PBEsol run on orthorhombic AlZn₂Ca₂ (Immm) finished: unit-cell volume = 222.8 Å³, number of atoms in the cell = 10
r²SCAN run on Mo15Sn2Se19 (R-3c) finished: unit-cell volume (hexagonal axes) = 4832 Å³, number of formula units Z = 6
r²SCAN run on cubic AlSi₃₁C₂₈N₄ (P4̄3m) finished: volume of the unit cell = 652.8 Å³, number of formula units Z = 1, volume per atom = 10.20 Å³
PET-OMat-S (machine-learned potential) run on Au2CuAlTe4 (P1) finished: volume of the unit cell = 469.2 Å³, number of formula units Z = 2, volume per atom = 29.32 Å³
PET-MAD-S 1.6 (machine-learned potential) run on trigonal AlGa₂BAs₄ (P3m1) finished: volume of the conventional unit cell (Z = 1) = 164.0 Å³
r²SCAN run on tetragonal Cs₂GeI₂Br₄ (I4/mmm) finished: volume of the conventional unit cell (18 atoms) = 689.2 Å³
r2SCAN+rVV10 run on Li2Mg3BeIn2Te8 (P1) finished: unit cell volume = 503.5 Å³, number of atoms in the cell = 16
GFN1-xTB (tight binding) run on monoclinic Ga₃YN₄ (Pm) (remark: doubtful: it relaxed to a cell whose proportions differ from the given one's by over 8%) finished: unit cell volume = 96.65 Å³, number of formula units Z = 1
r²SCAN run on cubic FeTlLiKF₆ (F4̄3m) finished: cell volume V = 535.6 Å³, number of formula units Z = 4, volume per atom = 13.39 Å³
r²SCAN run on orthorhombic Ga₄AuPdY₂ (Amm2) finished: cell volume (16 atoms) = 298.1 Å³
r²SCAN run on trigonal IrCrCuO₆ (P3̄1c) finished: unit-cell volume (18 atoms) = 183.4 Å³
PET-MAD-S 1.6+D3(BJ) (machine-learned potential) run on monoclinic GaInSSe (Cm) finished: conventional cell volume = 608.3 Å³, number of formula units Z = 6
r²SCAN run on TiFe2Zn (P4/mmm) (remark: doubtful) finished: volume of the unit cell (4 atoms) = 52.67 Å³, volume per atom = 13.17 Å³
r²SCAN run on Co3Fe3O6(BO3)2 (P21/m) finished: unit cell volume = 404.8 Å³, number of formula units Z = 2
r²SCAN run on tetragonal Ga₂Rh₄CrAl (P4/mmm) finished: unit cell volume = 108.0 Å³, number of atoms in the cell = 8
r2SCAN+D4 run on alpha-tungsten monoboride finished: conventional cell volume (Z = 8) = 164.3 Å³
r²SCAN run on monoclinic HfMgLi₂O₄ (P2/m) finished: unit cell volume = 79.68 Å³, number of formula units Z = 1
SevenNet-l3i5 (machine-learned potential) run on rhombohedral InTi₂N (R3m) finished: volume of the unit cell (hexagonal axes, Z = 3) = 175.6 Å³, volume per atom = 14.63 Å³
MACE-MPA-0 (machine-learned potential) run on Ti3MoN2 (Imm2) finished: volume of the unit cell (Z = 2) = 150.5 Å³
r²SCAN run on rhombohedral calcium carbodiimide (CaCN₂) (R3̄m) finished: conventional cell volume (hexagonal axes) = 174.7 Å³, number of formula units Z = 3, volume per atom = 14.56 Å³
MACE-MPA-0 (machine-learned potential) run on tetragonal barium aluminum tantalate (Ba₂AlTaO₆) (P4/mmm) finished: conventional cell volume = 133.9 Å³, number of atoms in the cell = 10, volume per atom = 13.39 Å³
r2SCAN+rVV10 run on GdCl (P-3m1) finished: cell volume V (Z = 4) = 225.6 Å³
PET-OMAD-S (machine-learned potential) run on trigonal MgBa₂Br₆ (P3̄m1) finished: unit cell volume (9 atoms) = 296.1 Å³
HSEsol run on AgSnSe2 (I41/amd) finished: cell volume = 355.8 Å³, number of formula units Z = 4
CHGNet 0.3.0 (machine-learned potential) run on cubic Rh₄CuCoO₈ (F4̄3m) finished: volume of the conventional unit cell (Z = 4) = 641.1 Å³
optB88-vdW run on orthorhombic NiV₂Si₆ (Immm) finished: unit-cell volume = 260.7 Å³, number of atoms in the cell = 18
PBE run on ZrRuSi2 (Pmc21) finished: unit cell volume (Z = 2) = 128.5 Å³
r²SCAN run on Cs2BaCu2F7 (I4/mmm) finished: unit cell volume (24 atoms) = 410.2 Å³, volume per atom = 17.09 Å³
HSE06 run on trigonal Cu₃RbOSe (P3m1) finished: cell volume = 149.3 Å³, number of formula units Z = 1
PBEsol run on baddeleyite-type scandium oxide fluoride finished: volume of the unit cell (Z = 4) = 134.9 Å³
HISS run on CaCdZnSi2 (I-4m2) finished: cell volume = 199.1 Å³, number of atoms in the cell = 10
r²SCAN run on monoclinic ZnHg₃S₃Se (Pm) finished: volume of the unit cell = 201.6 Å³, number of formula units Z = 1